DFT results

r²SCAN+SOC run on CdZnTe2 [P3m1] finished: intrinsic a-axis thermopower at 600 K = -508 μV/K, intrinsic a-axis thermopower at 900 K = -371 μV/K, undoped c-axis Seebeck coefficient at 600 K = -738 μV/K, undoped c-axis Seebeck coefficient at 900 K = -470 μV/K
r²SCAN+rVV10 run on LaSnOSe2 [P4/nmm] finished: 5d orbital population per La atom (occupied states) = 1.3, centre of gravity of the occupied La 5d states with respect to the Fermi energy = -2.88 eV, 4f orbital population per La atom (occupied states) = 0.2, centre of gravity of the occupied La 4f states with respect to the Fermi energy = -2.01 eV, 5s orbital population per Sn atom (occupied states) = 1.6, centre of gravity of the occupied Sn 5s states with respect to the Fermi energy = -6.67 eV
r²SCAN+SOC run on GaVO4 (gallium orthovanadate) [Cmcm], valence-band holes finished: maximum power factor per unit relaxation time (PF/τ) for Seebeck magnitudes ≥ 100 μV/K at 300 K = 6.3 ×10¹⁰ W/(m K² s)
r2SCAN run on ScNi3B2 [P6/mmm] finished: electronic DOS in a window of about ±0.4 eV centered on the Fermi energy = 0.538 states/eV per atom, ω_max(Γ) of the simulation cell = 676.2 1/cm
r2SCAN run on Pd2AuSn [Fm-3m] finished: electronic DOS in a window of about ±0.2 eV centered on the Fermi energy = 0.370 states/eV per atom, average v_F = 9.906 10⁵ m/s
r2SCAN run on Li3TaO4 [P2/c] (remark: without LO-TO splitting) finished: maximum zone-center phonon frequency (no LO-TO splitting) = 798 1/cm
r²SCAN+rVV10 run on AgTi2Te4 [P-1] finished: single-crystal elastic constant C44 = 23.6 GPa, single-crystal elastic constant C55 = 15.3 GPa, single-crystal elastic constant C66 = 31.6 GPa, single-crystal elastic constant C14 = 2.6 GPa, single-crystal elastic constant C15 = -2.4 GPa, single-crystal elastic constant C16 = 2.5 GPa
SevenNet-l3i5 (machine-learned potential) run on benitoite-type BaSi4O9 finished: Hill shear modulus = 73.37 GPa, Young's modulus E in the Hill approximation = 186.7 GPa, single-crystal elastic constant C11 = 223.5 GPa, single-crystal elastic constant C12 = 75.38 GPa, single-crystal elastic constant C13 = 89.02 GPa, single-crystal elastic constant C33 = 287.8 GPa
r2SCAN run on La6NiAu2 [P21/c] finished: formation energy per atom = -0.45 eV atom⁻¹
r²SCAN+rVV10 run on amorphous Hf44Si35Al21 oxide (remark: a learned potential made the glass) finished: minimum thermal conductivity κ_min at 300 K from the Cahill model = 0.97 W/(m K), Cahill minimum lattice thermal conductivity κ_min at high temperature = 1.1 W/(m K), longitudinal speed of sound = 5.15 km/s, transverse sound velocity v_t = 2.78 km/s
r2SCAN run on Pd5Pt2Cu5 [C2/m] finished: ratio of absorption cross-section to particle volume for a small sphere suspended in water at wavelengths of 400 to 700 nm = 17 μm²/μm³, ratio of absorption cross-section to particle volume for a small sphere suspended in water at wavelengths of 700 to 1350 nm = 3.7 μm²/μm³
r²SCAN+rVV10 run on C18H32O22Y2 [P-1] finished: effective mass of electrons at an angle of 22° to [1−10] = 2.8 m0, effective mass of electrons at an angle of 21° to [110] = 13 m0